Calculated properties

r²SCAN+rVV10 gives LuTaCN in P4/nmm a signed spin polarisation of the current (majority +, minority −) of 0.0 %, a v_F (rms) of 8.42 10⁵ m/s, an ω_p,min over all directions of 0.60 eV, a resistivity–MFP product of 19.6 10⁻¹⁶ Ω m², a resistivity × electron MFP, best axis of 13.2 10⁻¹⁶ Ω m² and a (ρλ)_max (worst axis) of 850.2 10⁻¹⁶ Ω m². DFT-HSE06 gives Zn2BeMoN4 in Pna21 a calculated E_g^dir of 3.44 eV. DFT-PBEsol gives B2 RuTi a compression modulus of 235 GPa. DFT-r2SCAN predicts that YbNi2P2 in I4/mmm has a volume of 13.7 Å3/atom. DFT-r2SCAN gives Hf2AgCd in P4/nmm a compression modulus of 105 GPa. DFT-r2SCAN predicts that Zn2InAl3O8 in Cm has an electron effective mass of 0.31 m_e. DFT-r2SCAN gives LiAlSe2 in I-42d a volume of 23.2 Å3/atom. DFT-PBEsol predicts that B1 PbSe ([001] axis strained uniaxially by +3.6%) has a lowest q = 0 optical phonon frequency ν_opt (minus sign if imaginary) of -43.78 1/cm.